Computed values

BiRh$_{4}$P$_{3}$S$_{4}$ in #146; PET-OMAD-S+D3(BJ) (machine-learned potential); volume of the unit cell (hexagonal axes, Z = 3) 557.4 Å³; volume per atom 15.48 Å³
Cd$_{2}$ZnMgTe$_{4}$ in #8; HSE; volume of the unit cell 532.3 Å³; number of formula units Z 2
Cu$_{3}$CoHf$_{4}$ in #25; GGA-PBEsol; volume of the unit cell (8 atoms) 129.4 Å³; volume per atom 16.17 Å³
Cs2SiSe3 in C2/m; r2SCAN+rVV10; volume of the unit cell (Z = 4) 868.1 Å³
RbK2PtO4 in I-4m2; MACE-MPA-0 (machine-learned potential); volume of the unit cell (Z = 2) 319.4 Å³; volume per atom 19.96 Å³
Ni$_{4}$PtCoFe$_{2}$ in #47; GGA-PBEsol; volume of the unit cell (8 atoms) 90.06 Å³; volume per atom 11.26 Å³
Sc2Cu2In in P4/mbm; GGA-PBEsol; volume of the unit cell (10 atoms) 174.5 Å³
LaNa$_{2}$SbSe$_{4}$ in #10; GGA-PBEsol; volume of the unit cell (Z = 1) 212.4 Å³
Ta$_{2}$Sr$_{4}$O$_{9}$ in #164; r²SCAN; volume of the unit cell 228.9 Å³; number of formula units Z 1
Ni$_{2}$Ti$_{2}$GeSi in #11; DFT-LDA; volume of the unit cell 152.6 Å³; number of formula units Z 2
LiYOSe in #156; r²SCAN; volume of the unit cell 75.65 Å³; number of atoms in the cell 4
MoCrSi$_{4}$C$_{6}$ in #156; HSE; volume of the unit cell 130.5 Å³; number of formula units Z 1; volume per atom 10.87 Å³
WSSe in #160; GFN1-xTB (tight binding); volume of the unit cell (hexagonal axes, 9 atoms) 159.1 Å³; volume per atom 17.68 Å³
In$_{3}$Bi$_{2}$O$_{8}$ in #12; r²SCAN; volume of the unit cell 378.6 Å³; number of formula units Z 2
Ag in Fm-3m; GGA-PBE; volume of the unit cell (4 atoms) 71.23 Å³
Tl4CdTe3 in I4/mcm; r2SCAN+rVV10; volume of the unit cell (32 atoms) 979.2 Å³; volume per atom 30.60 Å³
Mg2LaNbO6 in I4/m; GGA-PBEsol; volume of the unit cell 273.8 Å³; number of formula units Z 2; volume per atom 13.69 Å³
AuSr$_{2}$ in #164; SevenNet-l3i5 (machine-learned potential); volume of the unit cell (3 atoms) 132.9 Å³
BaCa2Ag in P4/mmm; HSE; volume of the unit cell (Z = 1) 158.7 Å³
AlIr$_{2}$B in #63; r²SCAN; volume of the unit cell (16 atoms) 195.4 Å³
Cu$_{4}$Nb$_{3}$ in #139; DFT-LDA; volume of the unit cell (14 atoms) 195.9 Å³
PtHf$_{2}$S$_{6}$ in #164; HSE06+D3(BJ); volume of the unit cell 179.5 Å³; number of formula units Z 1
KMnScF6 in P-31c; r2SCAN+U; volume of the unit cell 298.6 Å³; number of formula units Z 2
Al$_{2}$Pt$_{3}$Mo in #123; SevenNet-l3i5 (machine-learned potential); volume of the unit cell (6 atoms) 89.54 Å³; volume per atom 14.92 Å³
Al$_{2}$MgGe$_{2}$ in #164; GGA-PBE; volume of the unit cell 100.6 Å³; number of atoms in the cell 5
W$_{3}$Ta$_{2}$Ti in #164; r²SCAN; volume of the unit cell 99.24 Å³; number of formula units Z 1; volume per atom 16.54 Å³
AgAuMgSr in #160; PET-OMAD-S (machine-learned potential); volume of the unit cell (hexagonal axes) 294.4 Å³; number of atoms in the cell 12
Ga$_{2}$PSb in #6; MACE-MPA-0 (machine-learned potential); volume of the unit cell 299.7 Å³; number of atoms in the cell 12
C in Ia-3; rev-vdW-DF2; volume of the unit cell (16 atoms) 90.33 Å³; volume per atom 5.646 Å³
Mg$_{2}$Ba$_{2}$SeS$_{3}$ in #25; r²SCAN; volume of the unit cell (8 atoms) 210.2 Å³; volume per atom 26.27 Å³
tungsten triselenide in #221; PET-OMAD-S (machine-learned potential); volume of the unit cell (4 atoms) 116.6 Å³; volume per atom 29.14 Å³
Ag$_{3}$InO$_{2}$ in #64; GGA-PBEsol; volume of the unit cell (Z = 4) 444.1 Å³